| crystal | symmetry | method | result |
|---|---|---|---|
| InO$_6$SbV | C2/c, monoclinic | r2SCAN+U | conventional cell volume 415.4 Å³; number of formula units Z 4 |
| Cd5SeTe4 | C2/m | PET-OMAD-S (machine-learned potential) | conventional cell volume 521.9 Å³; number of atoms in the cell 20 |